Simulation summary

Co3Ni (P63/mmc) / r²SCAN / total spin moment 6.06 μB/formula unit
monoclinic Ti$_{4}$Li$_{3}$O$_{9}$ (C2/m) / r²SCAN / net moment per formula unit 0.00 μB
orthorhombic KNi$_{4}$P$_{3}$O$_{12}$ (Pnnm) / r²SCAN+U / magnetic moment 4.0 μB/formula unit
Ti2TaS5 (P3m1) / r²SCAN+rVV10 (remark: the magnetic order is undecided) / magnetic moment per formula unit 0.20 μB
monoclinic Cr$_{2}$FeSe$_{4}$ (C2/m) / r²SCAN (remark: the magnetic order is undecided) / net magnetic moment 0.00 μB per formula unit
triclinic C$_{28}$H$_{28}$CuN$_{2}$O$_{8}$ (P$\bar{1}$) / r²SCAN+rVV10 / net magnetic moment per formula unit 1.00 μB
low-temperature argyrodite Cu$_{8}$GeS$_{6}$ / HSE / net magnetic moment 0.00 μB/formula unit
Cs2LiCdF6 (Fm-3m) / r²SCAN / net magnetic moment 1.0 μB/formula unit
tetragonal BiCo$_{2}$Sc$_{5}$ (P4/mmm) / r²SCAN / total magnetic moment 2.99 μB per formula unit
hexagonal MnB$_{2}$ (P6/mmm) / GGA-PBEsol (remark: not the ground state) / total spin moment 1.71 μB/formula unit
orthorhombic V$_{2}$CdO$_{5}$ (Pmmn) / r²SCAN / net magnetic moment 0.00 μB per formula unit
tetragonal PdUAs$_{2}$ (P4/nmm) / BLYP / net moment 0.00 μB/formula unit
cubic Rh$_{2}$MnSc (Fm$\bar{3}$m) / HSE / total spin moment 4.75 μB/formula unit
HgAuF5 (P-1) / optB86b-vdW / magnetic moment per formula unit 0.00 μB
orthorhombic IrPrGe (Pnma) / r²SCAN (remark: other calculations of this phase find no net moment) / total spin moment per formula unit 2.10 μB
cubic WVBa$_{2}$O$_{6}$ (Fm$\bar{3}$m) / r²SCAN+U / net moment 0.00 μB per formula unit
CuZnSn (F-43m) / r²SCAN+rVV10 / net moment per formula unit 0.00 μB
monoclinic RhSe$_{2}$Cl$_{7}$ (P2$_{1}$/c) / r²SCAN+rVV10 / net magnetic moment per formula unit 0.00 μB
monoclinic SrP$_{2}$ (P2$_{1}$/c) / r²SCAN / magnetic moment per formula unit 0.00 μB
cubic Al$_{3}$Y$_{4}$Li (Im$\bar{3}$m) / r²SCAN / net moment per formula unit 0.00 μB
KPu2O7 (Pm) / r²SCAN+U / magnetic moment 0.00 μB per formula unit
tetragonal Tl$_{3}$Pd$_{12}$Ta (P4/mmm) / r²SCAN / magnetic moment 0.00 μB/formula unit
orthorhombic ReMnCs$_{2}$N$_{4}$ (Cmc2$_{1}$) / r²SCAN / magnetic moment 0.00 μB/formula unit
tetragonal PtK$_{2}$I$_{6}$ (P4/mnc) / GGA-PBE / net moment 0.00 μB/formula unit
tetragonal CrGdO$_{4}$ (I4$_{1}$/amd) / r²SCAN+U / net moment 8.00 μB/formula unit
SrFe9Ge4 (I4/mcm) / GGA-PBE (remark: another spin order may be lower) / magnetic moment per formula unit 17.79 μB
SrNiF4 (Cmc21) / r²SCAN+U / total magnetic moment 0.00 μB/formula unit
orthorhombic FeCa$_{3}$O$_{5}$ (Immm) / r²SCAN+U (remark: the magnetic order is undecided) / total spin moment per formula unit 4.00 μB
orthorhombic GaAuTi$_{2}$ (Cmcm) / r²SCAN (remark: the magnetic order is undecided) / total magnetic moment 0.00 μB/formula unit
rhombohedral PtK$_{3}$H$_{6}$ (R$\bar{3}$m) / r²SCAN / net magnetic moment 0.99 μB/formula unit
monoclinic Mn$_{2}$P$_{2}$O$_{7}$ (P2$_{1}$/c) / r²SCAN+U / net moment per formula unit 0.00 μB
tetragonal CrFeMgO$_{4}$ (P4$_{1}$22) / r²SCAN / net moment per formula unit 2.00 μB